DFT results

| crystal | space group | case | functional | volume per atom [Å^3/atom] |
|---|---|---|---|---|
| ScTa2 | Fd-3m, #227 | - | HSE | 21 |
| GeSi6C | R3m | +2.4% uniaxial strain along [1-100] | GGA-PBEsol | 18 |